Simulation summary

Cd2ZnSeTe2 (space group P3m1, No. 156)
functional: PET-OMAD-S (machine-learned potential)
remark: without LO-TO splitting
highest zone-center phonon frequency: 184 cm⁻¹